## orthorhombic Ba2Sc2O5 (space group Cmmm)
r2SCAN meta-GGA results
unit cell volume (Z = 2): 281.3 Å³
volume per atom: 15.63 Å³

## rhombohedral CaCNSb (space group R3m)
DFT (PBE) results
unit cell volume (hexagonal axes, Z = 3): 291.5 Å³
volume per atom: 24.30 Å³

## tetragonal LiNaSO4 (space group I-4)
r2SCAN+D3(BJ) results
conventional cell volume (Z = 2): 184.5 Å³
volume per atom: 13.18 Å³

## monoclinic CaSnI4 (space group C2/m)
rev-vdW-DF2 results
volume of the conventional unit cell (Z = 2): 486.3 Å³

## Pt3Pd5Si4 (space group P3m1)
MACE-MPA-0 (machine-learned potential) results
unit cell volume (Z = 1): 184.6 Å³

## orthorhombic InGaPSb (space group Pmm2)
HSE06 hybrid DFT results
unit cell volume (8 atoms): 216.9 Å³

## tetragonal GeTiO3 (space group P4mm)
OFR2 results
volume of the unit cell: 61.75 Å³
number of formula units Z: 1
volume per atom: 12.35 Å³

## elpasolite Cs2KInF6 (space group Fm-3m)
r2SCAN meta-GGA results
unit cell volume: 793.6 Å³
number of formula units Z: 4
volume per atom: 19.84 Å³